Q: What does r²SCAN+D3(BJ) give for Nb2Se (P4/nmm) (+2% biaxial strain in the (001) plane, other dimensions held)?
A: The computed band gap is 0.00 eV.

Q: What does HSE give for Cu$_{2}$HfS$_{3}$ (C2/m)?
A: The computed band gap is 1.57 eV.

Q: What does r²SCAN give for a neutral arsenic vacancy (V$_\text{As}$) in Be$_{2}$Ge$_{2}$As$_{3}$P (C2) (Wyckoff position 4c at (0.25, 0.24, 0.22), As-rich limit)?
A: The defect formation energy is 2.64 eV.

Task: estimate the r²SCAN result for CsRbHfO3 (P21/m).
Answer: volume 20.4 Å³/atom